Compound & Space group & System & Method & Remark & Result \\
\hline
Zr3S4Te2 & P3m1 & - & r2SCAN+D3(BJ) & - & density of states within about 0.2 eV of the Fermi energy 0.204 states/eV per atom \\
GaAgLa2 & Fm-3m, No. 225 & on the lattice of La2AgSi & SG4 & - & density of states within about 0.2 eV of the Fermi energy 1.086 states/eV per atom; Fermi velocity averaged over the Fermi surface 3.002 10⁵ m/s; Hill-averaged shear modulus G_H 15.21 GPa; Young's modulus E in the Hill approximation 42.28 GPa; elastic stiffness constant C11 70.59 GPa; elastic stiffness constant C12 60.83 GPa \\
PdPt2Si2 & P4/mbm, No. 127 & - & WC & - & density of states within about 0.2 eV of the Fermi energy 0.141 states/eV per atom \\
Pt3SSe2Te3 & P3m1 & +1% uniaxial strain along [1-100] & LDA & - & density of states within about 0.2 eV of the Fermi energy 0.348 states/eV per atom \\
CdLiRb2F6 & Fm-3m, No. 225 & -0.5% biaxial strain in the (001) plane & OFR2 & - & density of states within about 0.2 eV of the Fermi energy 0.737 states/eV per atom \\
AlPtCa & P-62m, No. 189 & - & vdW-DF-cx & - & density of states within about 0.2 eV of the Fermi energy 0.466 states/eV per atom \\
Al5N2As2Sb & R3m & - & r²SCAN & doubtful & density of states within about 0.2 eV of the Fermi energy 0.062 states/eV per atom \\
ZnCu2Sc3 & P4/mmm, No. 123 & +1% uniaxial strain along [110] & r2SCAN+D3(BJ)-ATM & - & density of states within about 0.2 eV of the Fermi energy 0.622 states/eV per atom; elastic strain energy 0.745 meV per atom; uniaxial tensile stress (negative in compression) 1.243 GPa \\
SnCoLa3 & Pm-3m, No. 221 & - & GGA-PBEsol & - & density of states within about 0.2 eV of the Fermi energy 0.764 states/eV per atom; Hill-averaged shear modulus G_H 27.04 GPa; Young's modulus E in the Hill approximation 69.63 GPa; elastic stiffness constant C11 80.83 GPa; elastic stiffness constant C12 41.52 GPa; elastic stiffness constant C44 33.48 GPa \\
SnAuSb & P3m1, No. 156 & - & HSE & - & density of states within about 0.2 eV of the Fermi energy 0.362 states/eV per atom; Fermi velocity averaged over the Fermi surface 13.07 10⁵ m/s \\
CoFe3Mn & - & slab cut parallel to the (010) plane, about 8 Å thick (on the ordered crystal's own axes), with Pt for the outermost Mn & r²SCAN & - & density of states within about 0.2 eV of the Fermi energy 0.629 states/eV per atom; spin polarisation near the Fermi level -55.58 %; maximum spin magnetic moment on a single atom 3.359 μ_B \\
RhPt8Al2 & C2/m & (001) surface, 17.7 Å film & HSE & - & density of states within about 0.2 eV of the Fermi energy 0.557 states/eV per atom \\
ordered W0.5Mo0.5Rh & Pmmm, No. 47 & - & GGA-PBEsol & - & density of states within about 0.2 eV of the Fermi energy 0.509 states/eV per atom; Hill-averaged shear modulus G_H 166.8 GPa; Young's modulus E in the Hill approximation 424.4 GPa; ħω_p (directional average) 7.088 eV; orientation-averaged ρλ product 7.583 10⁻¹⁶ Ω m²; Poisson's ratio ν_H in the Hill approximation 0.272 \\
Sn4Au3Co & P-3m1, No. 164 & - & r²SCAN & - & density of states within about 0.2 eV of the Fermi energy 0.405 states/eV per atom \\
Pb3Si2C3 & Fmm2 & - & r2SCAN+rVV10 & - & density of states within about 0.2 eV of the Fermi energy 0.565 states/eV per atom \\
CdZn4Se2Te3 & C2/m & at 1.5 GPa & r²SCAN & - & density of states within about 0.2 eV of the Fermi energy 0.211 states/eV per atom \\